Simulation summary

Within r2SCAN+U, YbFeTeO₆ in P3̄1c, trigonal is found to have a Te–O nearest-neighbor distance of 1.93 Å, a Fe–O nearest-neighbor distance of 2.02 Å and an Yb–O nearest-neighbor distance of 2.27 Å.
Within HSE, Mg₃ZnS₄ in Pmn2₁, orthorhombic is found to have a calculated band-gap energy of 4.21 eV.